rhombohedral InCdPSe (space group R3m), Li-for-Cd substitution, in the growth that favours it most by r2SCAN+rVV10 with HSE06 band edges -> defect formation enthalpy with the Fermi energy at midgap 0.78 eV
Bi4SeS5 (space group C2/m), S vacancy, site 4i at 0.33 0 0.65, in the growth that favours it most by r2SCAN+rVV10 with HSE06 band edges (remark: further charges may be stable) -> defect formation enthalpy with the Fermi energy at midgap -0.88 eV
monoclinic Pb₂NbO₈Se₂Cl (space group P2₁), F-for-O substitution, site 2a at 0.33 0.51 0.76, in the growth that favours it most by r2SCAN with HSE06 band edges (remark: further charges may be stable) -> defect formation enthalpy with the Fermi energy at midgap 0.01 eV
orthorhombic ScY₂N₃ (space group Immm), N vacancy defect, site 4j at 0.5 0 0.16, in the growth that favours it most by r2SCAN with HSE06 band edges (remark: further charges may be stable; By its imaginary polar vibration the perfect crystal would distort at 0 K, and these numbers are for the undistorted form; Its formation energy is below zero at every Fermi level, so either the crystal takes up this defect in bulk, or a competing phase that would limit it isn't listed) -> defect formation enthalpy with the Fermi energy at midgap -1.76 eV
2H-tungsten(IV) sulfide, H-for-S substitution, in the growth that favours it most by r2SCAN+rVV10 with HSE06 band edges -> defect formation enthalpy with the Fermi energy at midgap 2.38 eV
BaZnGaF7 (space group P21/c), Al on Zn's site, in the growth that favours it most by r2SCAN with HSE06 band edges -> defect formation enthalpy with the Fermi energy at midgap -1.16 eV
monoclinic NbS₄ (space group C2/c), O-for-S substitution, site 8f at 0.23 0.31 0.76, in the growth that favours it most by r2SCAN+rVV10 with HSE06 band edges (remark: further charges may be stable) -> defect formation enthalpy with the Fermi energy at midgap 1.60 eV
K-phase YSiO2N (space group C2/c), O vacancy, site 8f at 0.14 0.15 0.2, in the growth that favours it most by r2SCAN with HSE06 band edges (remark: further charges may be stable; By its imaginary polar vibration the perfect crystal would distort at 0 K, and these numbers are for the undistorted form) -> defect formation enthalpy with the Fermi energy at midgap 1.06 eV
orthorhombic Cd₂MgS₃ (space group Imm2), interstitial H, in the growth that favours it most by r2SCAN with HSE06 band edges -> defect formation enthalpy with the Fermi energy at midgap 1.39 eV
tetragonal GaZn₂AgSe₄ (space group I-42m), Sr-for-Ag substitution, in the growth that favours it most by r2SCAN with HSE06 band edges -> defect formation enthalpy with the Fermi energy at midgap 1.60 eV
monoclinic Zn₂TeSe (space group Cm), N-for-Se substitution, site 2a at 0.18 0 0.05, in the growth that favours it most by r2SCAN+rVV10 with HSE06 band edges -> defect formation enthalpy with the Fermi energy at midgap 1.33 eV
In4Sn3O12 (space group P1), interstitial O, in the growth that favours it most by r2SCAN with HSE06 band edges -> defect formation enthalpy with the Fermi energy at midgap 2.96 eV
GaAlF6 (space group R-3), Al on Ga's site, in the growth that favours it most by r2SCAN with HSE06 band edges (remark: Its formation energy is below zero at every Fermi level, so either the crystal takes up this defect in bulk, or a competing phase that would limit it isn't listed) -> defect formation enthalpy with the Fermi energy at midgap -0.12 eV
tetragonal Hg₂CuBS₄ (space group I-4), interstitial H, in the growth that favours it most by r2SCAN with HSE06 band edges -> defect formation enthalpy with the Fermi energy at midgap 1.11 eV
3C-SiC (space group F-43m), As on C's site, in the growth that favours it most by r2SCAN with HSE06 band edges (remark: further charges may be stable) -> defect formation enthalpy with the Fermi energy at midgap 2.32 eV
monoclinic Al₂GaN₃ (space group Cm), O-for-N substitution, site 2a at 0.18 0 0.48, in the growth that favours it most by r2SCAN with HSE06 band edges (remark: further charges may be stable) -> defect formation enthalpy with the Fermi energy at midgap 0.41 eV
tetragonal AlGaP₂ (space group P-4m2), antisite P on the Ga sublattice, in the growth that favours it most by r2SCAN with HSE06 band edges -> defect formation enthalpy with the Fermi energy at midgap 1.69 eV
monoclinic calcium pyrotantalate (space group C2/m), N-for-O substitution, site 2c at 0 0 0.5, in the growth that favours it most by r2SCAN with HSE06 band edges (remark: further charges may be stable) -> defect formation enthalpy with the Fermi energy at midgap 1.51 eV
gallium mononitride, Cu-for-Ga substitution, in the growth that favours it most by r2SCAN with HSE06 band edges -> defect formation enthalpy with the Fermi energy at midgap 3.98 eV
Ca4MgSi2N6 (space group Fddd), N vacancy, site 16f at 0.12 0.49 0.12, in the growth that favours it most by r2SCAN with HSE06 band edges -> defect formation enthalpy with the Fermi energy at midgap 0.81 eV
tetragonal AlIn₃Sb₄ (space group I-42m), Sb self-interstitial, in the growth that favours it most by r2SCAN+rVV10 with HSE06 band edges -> defect formation enthalpy with the Fermi energy at midgap 2.62 eV
MgHgZn2S4 (space group I-42m), F on S's site, in the growth that favours it most by r2SCAN with HSE06 band edges -> defect formation enthalpy with the Fermi energy at midgap 1.65 eV
Au3SnP7 (space group P21/m), N on P's site, site 4f at 0.17 0.08 0.83, in the growth that favours it most by r2SCAN with HSE06 band edges -> defect formation enthalpy with the Fermi energy at midgap 1.71 eV
tetragonal AlMg₂AgTe₄ (space group I-42m), N-for-Te substitution, in the growth that favours it most by r2SCAN+rVV10 with HSE06 band edges -> defect formation enthalpy with the Fermi energy at midgap 2.90 eV
2H-MoS2 (space group P63/mmc), Rh on Mo's site, in the growth that favours it most by r2SCAN+rVV10 with HSE06 band edges -> defect formation enthalpy with the Fermi energy at midgap 2.86 eV
trigonal Bi₂BaO₆ (space group P-31m), O vacancy defect, in equilibrium with the phases into which the crystal would decompose by r2SCAN with HSE06 band edges -> defect formation enthalpy with the Fermi energy at midgap 0.89 eV
monoclinic rhodium diarsenide (space group P2₁/c), C-for-As substitution, site 4e at 0.16 0.13 0.82, in the growth that favours it most by r2SCAN with HSE06 band edges -> defect formation enthalpy with the Fermi energy at midgap 3.30 eV
rhombohedral Tl₃SbS₃ (space group R3m), Sb vacancy defect, in the growth that favours it most by r2SCAN+rVV10 with HSE06 band edges (remark: further charges may be stable) -> defect formation enthalpy with the Fermi energy at midgap 1.10 eV
monoclinic Al₂GaSb₃ (space group Cc), interstitial H, in the growth that favours it most by r2SCAN+rVV10 with HSE06 band edges -> defect formation enthalpy with the Fermi energy at midgap 1.59 eV
tetragonal Ga₄GeSb₂Te (space group I-42m), C-for-Sb substitution, in the growth that favours it most by r2SCAN+rVV10 with HSE06 band edges -> defect formation enthalpy with the Fermi energy at midgap 1.75 eV
monoclinic Zn₂Li₃SbO₆ (space group C2/m), N-for-O substitution, site 8j at 0.23 0.34 0.74, in the growth that favours it most by r2SCAN with HSE06 band edges -> defect formation enthalpy with the Fermi energy at midgap 2.88 eV
olivine-type Mg2SiS4 (space group Pnma), F on S's site, site 4c at 0.41 0.25 0.26, in the growth that favours it most by r2SCAN with HSE06 band edges -> defect formation enthalpy with the Fermi energy at midgap 1.23 eV